First-principles data

Crystal & Symmetry & Theory & Result \\
\hline
orthorhombic O$_7$TaY$_3$ & No. 65 & MACE-MPA-0+D3(BJ) (machine-learned potential) & cell volume V (Z = 2) 299.8 Å³; volume per atom 13.63 Å³ \\
cubic barium zirconate & No. 221 & DFT (LDA) & cell volume V (Z = 1) 72.04 Å³; volume per atom 14.41 Å³ \\
tetragonal Al$_2$MnSi & No. 129 & DFT-r2SCAN & cell volume V 104.2 Å³; number of atoms in the cell 8; volume per atom 13.02 Å³ \\
triclinic O$_{28}$Si$_8$TcY$_7$ & No. 1 & DFT-r2SCAN & cell volume V 559.7 Å³; number of formula units Z 1; volume per atom 12.72 Å³ \\
monoclinic AgAu$_3$In$_2$ & No. 12 & WC & cell volume V (Z = 2) 227.3 Å³ \\
cubic boron nitride (BN) & No. 216 & BLYP & cell volume V 48.47 Å³; number of formula units Z 4 \\
Ca6SnSiO2 & P4/mmm & MACE-MPA-0 (machine-learned potential) & cell volume V 224.2 Å³; number of formula units Z 1 \\
PdGe & P213 & DFT-PBEsol & cell volume V 123.2 Å³; number of formula units Z 4 \\
monoclinic FK$_2$N$_2$ & No. 12 & DFT-HSE06 & cell volume V (Z = 2) 189.0 Å³; volume per atom 18.90 Å³ \\
monoclinic magnesium hafnate (MgHfO$_3$) & No. 12 & r2SCAN+D3(BJ) & cell volume V (Z = 4) 248.4 Å³; volume per atom 12.42 Å³ \\
Pt2Mo-type MoNi$_2$ & - & r2SCAN+rVV10 & cell volume V 71.48 Å³; number of formula units Z 2 \\
MgCrO4 & Cmcm & DFT-r2SCAN & cell volume V (Z = 4) 289.4 Å³ \\